Simulation summary

Compound  System  Method  Remark  Result
amorphous Sn0.6Hf0.4O1.45N0.36 on GaN  -  r2SCAN with hybrid band edges  a learned potential made the glass; this method failed a lab check: barrier for electrons  electron tunneling barrier -0.119 eV
Zr5Ge3 on SiGe(110)  -  r2SCAN with HSE06 band edges  -  Ec − EF at the interface 0.384 eV; EF − Ev at the interface 0.650 eV
PtIn2/GaAs(110) interface  -  r2SCAN with HSE06 band edges  this method failed its lab check  Ec − EF at the interface 0.82 eV; EF − Ev at the interface 0.41 eV
Co2B(101)/hexagonal BN(0001) contact  -  r2SCAN+rVV10 with HSE06 band edges  this method failed a lab check: a barrier's change between two metals on one substrate  Ec − EF at the interface 2.36 eV; EF − Ev at the interface 3.16 eV
YMg(110)/As2Te3(201) contact  -  r2SCAN+rVV10 with HSE06 band edges  this method failed a lab check: a barrier's change between two metals on one substrate  Ec − EF at the interface 0.18 eV; EF − Ev at the interface 0.49 eV
Im-3m Fe(110) on P213 RuSi(110)  -  r2SCAN+rVV10 with HSE06 band edges  this method failed a lab check: a barrier's change between two metals on one substrate  Ec − EF at the interface 0.441 eV; EF − Ev at the interface 0.256 eV
Al(110)/MgAl2O4(110) contact  -  r2SCAN+rVV10 with HSE06 band edges  this method failed a lab check: a barrier's change between two metals on one substrate  Ec − EF at the interface 2.90 eV; EF − Ev at the interface 4.37 eV
PdSi/Ge(111) interface  -  r2SCAN with HSE06 band edges  -  Ec − EF at the interface 0.668 eV; EF − Ev at the interface -0.0153 eV
amorphous Y0.9La0.1O1.5 on 4H-SiC  -  r2SCAN with hybrid band edges  a learned potential made the glass; this method failed a lab check: barrier for electrons  electron tunneling barrier -0.086 eV
LaSe(100)/Cr2O3(10-11) contact  -  r2SCAN+rVV10 with HSE06 band edges  this method failed a lab check: a barrier's change between two metals on one substrate  Ec − EF at the interface 1.78 eV; EF − Ev at the interface 2.76 eV
monolayer InSe on V(110)  -  r2SCAN+rVV10 with HSE06 band edges  the sheet didn't stay whole; this method failed a lab check: a barrier's change between two contacts, against spectra  Ec − EF at the interface 0.832 eV; EF − Ev at the interface 1.58 eV
LaS(100)/CaS(100) contact  -  r2SCAN+rVV10 with HSE06 band edges  this method failed a lab check: a barrier's change between two metals on one substrate  Ec − EF at the interface 0.400 eV; EF − Ev at the interface 3.00 eV
PtSe2(0001)/rhombohedral MoS2(0001) contact  -  r2SCAN+rVV10 with HSE06 band edges  this method failed a lab check: a barrier's change between two metals on one substrate  Ec − EF at the interface 0.65 eV; EF − Ev at the interface 0.76 eV
Pnnm PtGe2(110) on Fm-3m SrF2(110)  -  r2SCAN+rVV10 with HSE06 band edges  this method failed a lab check: a barrier's change between two metals on one substrate  Ec − EF at the interface 3.38 eV; EF − Ev at the interface 5.69 eV
oxygen at an interfacial interstitial position in the NiSi(100)/Si(111) contact  1.3·10¹⁴ at./cm²  HSE06  another sort of site lies lower; an idealized interface; the same calculation in r2SCAN failed its lab check  ΦBn 0.46 eV; p-type Schottky barrier height 0.69 eV
AuZn(110)/InGaP2(112) [zincblende (110)] contact  -  r2SCAN+rVV10 with HSE06 band edges  this method failed a lab check: a barrier's change between two metals on one substrate  Ec − EF at the interface 0.92 eV; EF − Ev at the interface 0.86 eV
Er on AlAs(110)  -  r2SCAN with HSE06 band edges  this method failed a lab check: a barrier's change between two contacts on one III–V crystal; this method failed a lab check: a barrier's change between two nitrides or other such compounds on Si or Ge; 4f levels left out  Ec − EF at the interface 0.43 eV; EF − Ev at the interface 1.57 eV
Ti2AlN(10-10)/LuNiSb(110) contact  -  r2SCAN+rVV10 with HSE06 band edges  this method failed a lab check: a barrier's change between two metals on one substrate  Ec − EF at the interface 0.31 eV; EF − Ev at the interface 0.03 eV
PdIn on c-BN(001)  -  r2SCAN with HSE06 band edges  this method failed its lab check  Ec − EF at the interface 2.94 eV; EF − Ev at the interface 2.84 eV
Ni2Ge/GaAs(110) interface  -  r2SCAN with HSE06 band edges  this method failed a lab check: a barrier's change between two contacts on one III–V crystal; this method failed a lab check: a barrier's change between two nitrides or other such compounds on Si or Ge  Ec − EF at the interface 0.55 eV; EF − Ev at the interface 0.68 eV
NbSb2(10-1)/NdGaO3(110) contact  -  r2SCAN+rVV10 with HSE06 band edges  this method failed a lab check: a barrier's change between two metals on one substrate; 4f levels left out  Ec − EF at the interface 2.02 eV; EF − Ev at the interface 3.65 eV
MgF2(100) with an Ir(111) overlayer  -  r2SCAN+rVV10 with HSE06 band edges  -  Ec − EF at the interface 3.61 eV
Re(10-11)/RbLaO2(10-14) contact, lattice match 2  -  r2SCAN+rVV10 with HSE06 band edges  this method failed a lab check: a barrier's change between two metals on one substrate  Ec − EF at the interface 1.34 eV; EF − Ev at the interface 3.40 eV
P-6m2 TaN(10-11) on I-42d AgInS2(110)  -  r2SCAN+rVV10 with HSE06 band edges  this method failed a lab check: a barrier's change between two metals on one substrate  Ec − EF at the interface -0.0817 eV; EF − Ev at the interface 1.54 eV